- Ca₃Zr₂O₇ (space group Cmc2₁), (1 0 0) slab: r²SCAN surface energy σ 0.97 J/m2
- Al₂O₃ (aluminum oxide) (space group C2/c), (1 1 0) slab, 9.3 Å slab: rigid-ion Morse (force field) surface energy σ 1.94 J/m2; vs observed: Al2O3 (phase not stated): mean surface energy = 0.905 J/m² (face)
- HgZn₂S₃ (space group Fdd2), (1 0 0) slab: r²SCAN surface energy σ 0.41 J/m2
- ordered Sr₀.₅Ca₀.₅O (space group P4/mmm), (0 0 1) slab: r²SCAN surface energy σ 0.67 J/m2
- Mo₃MnB₄ (space group Pm), (1 1 2̄) slab: r²SCAN surface energy σ 2.68 J/m2
- A15 Nb₃Bi, (2 1 1) slab, Nb-terminated, with NbBi beneath: r²SCAN surface energy σ 1.82 J/m2
- Sc₃AlO (space group Pm3̄m), (1 0 0) slab: r²SCAN surface energy σ 1.31 J/m2
- PtCuIn₄ (space group P4/mmm), (1 0 0) slab, terminated by a half-occupied layer of CuIn₂, with PtIn₂ beneath: r²SCAN surface energy σ 0.95 J/m2
- Hf₄TiN₄ (space group I4/m), (1 0 0) slab: PBEsol surface energy σ 2.35 J/m2
- PoTeSe (space group P3m1), (112̄0) slab: r2SCAN+rVV10 surface energy σ 0.55 J/m2
- AlWO4 (space group C2/m), (100) surface: r2SCAN+U+rVV10 surface energy σ 2.00 J/m2
- MnFeCo₂ (space group Fm3̄m), (1 0 0) slab: r²SCAN surface energy σ 2.60 J/m2
- HfVTc (space group Imma), (1 0 3) slab: r²SCAN surface energy σ 2.89 J/m2
- Sc₄C₃ (space group I4̄3d), (2 1 1) slab: r²SCAN (remark: may be polar) surface energy σ 1.96 J/m2
- ZrMoMn (space group Cmcm), (1 1 0) slab: r²SCAN surface energy σ 2.01 J/m2
- TiPd₂Zn (space group Fm3̄m), (1 1 0) slab: r²SCAN surface energy σ 1.59 J/m2
- Zr₃NiRuRhIn₃ (space group P6̄), (123̄1) slab, spin polarization neglected: r²SCAN surface energy σ 1.62 J/m2
- SrAg₂Sn₂ (space group I4/mmm), (0 0 1) slab, terminated by a half-occupied layer of Ag, with Sn beneath: r²SCAN surface energy σ 0.83 J/m2
- NaCaSbO₄ (space group P4₁22), (0 0 1) slab, alternative termination: r²SCAN (remark: may be polar) surface energy σ 1.02 J/m2
- Hf₃Si₂ (space group P4/mbm), (1 1 1) slab: r²SCAN surface energy σ 2.22 J/m2
- Mn₃N (space group P6₃22), (101̄0) slab: r²SCAN surface energy σ 1.48 J/m2
- TaSe₄ (space group P4/mcc), (1 0 0) slab, Se-terminated, with Se and Ta beneath: r²SCAN surface energy σ 0.05 J/m2
- Pd6Sn2Si (space group P-62m), (10-10) surface, 12.0 Å film: PBEsol surface energy σ 1.42 J/m2
- LaPt₃Ga₄ (space group P4/mmm), (1 0 2) slab, Ga-terminated, with PtGa beneath: r²SCAN surface energy σ 1.08 J/m2